According to DFT (PBEsol), Cu2 Gd1 in Imma, #74 (+3% biaxial strain in the (001) plane) has a longest distance from Cu to its first shell of neighbours of 3.187 Å and a strain normal to the (001) plane of -3.222 %.